Simulation summary

Within r2SCAN+rVV10, K4Sr2SnP4 [Cc] is found to have a normalized first moment of the occupied P 3p projected density of states about the VBM of -1.04 eV.